ordered Cs2.5K0.5Bi (#187) by SevenNet-0 (machine-learned potential) → formation energy -0.37 eV/atom